Calculated properties

crystal & space group & method & remark & result \\
\hline
SnSi₈C & R3m, no. 160 & PET-OMat-S (machine-learned potential) & - & unit cell volume (hexagonal axes) 588.2 Å³; number of atoms in the cell 30 \\
titanium monoselenide & Pnma, no. 62 & PET-OMat-S (machine-learned potential) & - & unit cell volume 140.7 Å³; number of formula units Z 4 \\
SrCaSi & Pnma, no. 62 & r2SCAN meta-GGA & - & unit cell volume 363.5 Å³; number of atoms in the cell 12 \\
sodium tetrasulfide & I4̄2d, no. 122 & PBE+D3(BJ) & - & unit cell volume (48 atoms) 1028 Å³ \\
LiBaTe₂ & P4/nmm, no. 129 & r2SCAN+rVV10 & - & unit cell volume (Z = 2) 250.8 Å³ \\
CaYZn₂ & Fm3̄m, no. 225 & HSE06 hybrid DFT & - & unit cell volume 382.0 Å³; number of atoms in the cell 16 \\
Sn₂Pb₃SeTe₄ & R3m, no. 160 & rVV10 & - & unit cell volume (hexagonal axes) 1017 Å³; number of atoms in the cell 30 \\
Sc₃IrGaAl₂SnGe & Ima2, no. 46 & DFT (PBEsol) & - & unit cell volume (36 atoms) 650.0 Å³ \\
Bi₁₁SbF₃₆ & C2, no. 5 & r2SCAN0 & - & unit cell volume (Z = 2) 1264 Å³ \\
Sr2ZrSnO6 & Pmna & SevenNet-l3i5 (machine-learned potential) & - & unit cell volume (Z = 2) 282.0 Å³; volume per atom 14.10 Å³ \\
trigonal Te & P3121 & DFT (PBE) & - & unit cell volume (3 atoms) 103.9 Å³ \\
lithium titanium silicate & P4/nmm, no. 129 & r2SCAN+U & - & unit cell volume 181.8 Å³; number of atoms in the cell 18 \\
YTaN₂ & Pnma, no. 62 & r2SCAN meta-GGA & - & unit cell volume (Z = 4) 200.6 Å³ \\
Sc3BiSeS5 & P21/m & r2SCAN meta-GGA & - & unit cell volume 431.1 Å³; number of formula units Z 2 \\
AuHf₂₃O₄₈ & Imm2, no. 44 & r2SCAN meta-GGA & - & unit cell volume (Z = 4) 3234 Å³ \\
Lu₂S & P6₃mc, no. 186 & r2SCAN+SOC & - & unit cell volume (6 atoms) 139.9 Å³ \\
Zn3InAlS6 & R3 & r2SCAN meta-GGA & - & unit cell volume (hexagonal axes, 33 atoms) 709.1 Å³ \\
Ti₂VAu & Ama2, no. 40 & r2SCAN meta-GGA & - & unit cell volume (Z = 4) 254.7 Å³; volume per atom 15.92 Å³ \\
Ti2ScN & R-3m & MACE-MPA-0 (machine-learned potential) & - & unit cell volume (hexagonal axes, Z = 3) 180.2 Å³ \\
Rb4Cu3Br10 & I4/mmm & r2SCAN+U+rVV10 & - & unit cell volume (Z = 2) 964.6 Å³ \\
AuBiTe₂O₈ & P2, no. 3 & SevenNet-0 (machine-learned potential) & doubtful: it relaxed to a cell whose proportions differ from the given one's by over 8% & unit cell volume (Z = 1) 174.6 Å³; volume per atom 14.55 Å³ \\
CaCuP & P6₃/mmc, no. 194 & SevenNet-l3i5 (machine-learned potential) & - & unit cell volume 111.5 Å³; number of atoms in the cell 6 \\
FePtCu₂ & I4̄m2, no. 119 & EAM (force field) & - & unit cell volume (Z = 2) 95.50 Å³; volume per atom 11.94 Å³ \\
CaOCl & C2/m, no. 12 & optB88-vdW & - & unit cell volume (12 atoms) 237.4 Å³ \\